| Crystal | Symmetry | Method | Result |
|---|---|---|---|
| monoclinic nickel(II) tungstate | P2₁/c, no. 14 | DFT (r2SCAN) | cell volume V 130.2 Å³; number of formula units Z 2 |
| Cs3La3Te5S | Cm | DFT-PBEsol | unit-cell volume 962.5 Å³; number of atoms in the cell 24 |
| tetragonal calcium cadmium platinum germanide Ca₂CdPt₄Ge₃ | P4̄m2, no. 115 | rev-vdW-DF2 | unit-cell volume (Z = 1) 197.7 Å³; volume per atom 19.77 Å³ |
| trigonal Sn₂Ge₅Si | P3m1, no. 156 | DFT-PBEsol | cell volume 201.4 Å³; number of formula units Z 1 |
| trigonal InSc₂BN₄ | P3m1, no. 156 | DFT (r2SCAN) | unit cell volume (8 atoms) 103.2 Å³; volume per atom 12.90 Å³ |
| monoclinic strontium nickel fluoride Sr₂NiF₇ | C2/m, no. 12 | r2SCAN+U | conventional cell volume (20 atoms) 307.0 Å³ |
| monoclinic gadolinium disilicate | C2/m, no. 12 | DFT (r2SCAN) | unit cell volume 295.9 Å³; number of atoms in the cell 22 |
| ferroelectric LiTaO3 | R3c | DFT-PBE | volume of the conventional unit cell (hexagonal axes, 30 atoms) 324.9 Å³ |